First-principles data

Formula  Symmetry  Functional  Result
PbCl2-type BaBr2  -  SevenNet-0+D3(BJ) (machine-learned potential)  unit cell volume (12 atoms) 409.0 Å³
Bi3Rb2  No. 69  PET-OMat-S (machine-learned potential)  unit cell volume (Z = 8) 1752 Å³; volume per atom 43.81 Å³
HgTl2S4  No. 121  r2SCAN+rVV10  conventional cell volume (14 atoms) 364.1 Å³; volume per atom 26.01 Å³
H3PO4  No. 146  r2SCAN meta-GGA  unit-cell volume (hexagonal axes) 262.6 Å³; number of atoms in the cell 24
Cd7ZnHg2S4Se6  No. 8  Stillinger-Weber (force field)  cell volume V 1042 Å³; number of formula units Z 2
CrSi2  P6422  DFT-LDA  cell volume V 101.4 Å³; number of atoms in the cell 9; volume per atom 11.27 Å³
Ti3HfO8  No. 47  GGA-PBE  cell volume (12 atoms) 117.7 Å³; volume per atom 9.807 Å³
NdAl3B4O12  No. 155  r2SCAN meta-GGA  conventional cell volume (hexagonal axes, 60 atoms) 551.4 Å³; volume per atom 9.190 Å³
SnZn2SiO6  No. 146  rigid-ion Morse (force field)  unit cell volume (hexagonal axes) 303.8 Å³; number of atoms in the cell 30; volume per atom 10.13 Å³
NpAg2Na2Se4  No. 12  r2SCAN meta-GGA  cell volume V (Z = 2) 442.3 Å³
Bi2PbO6  No. 162  PET-OMat-S (machine-learned potential)  unit cell volume 150.8 Å³; number of formula units Z 1; volume per atom 16.76 Å³
UCrS3  No. 62  r2SCAN meta-GGA  volume of the conventional unit cell (Z = 4) 395.8 Å³; volume per atom 19.79 Å³
PtMgAs2  No. 160  GGA-PBE  unit cell volume (hexagonal axes) 294.9 Å³; number of atoms in the cell 12
TaVO5  P2/m  SevenNet-l3i5+D3(BJ) (machine-learned potential)  cell volume V 179.4 Å³; number of atoms in the cell 14; volume per atom 12.82 Å³
B20 OsSi  -  GGA-PBE  cell volume 110.1 Å³; number of formula units Z 4
InBa2O4  No. 139  GGA-PBEsol  volume of the conventional unit cell (14 atoms) 233.7 Å³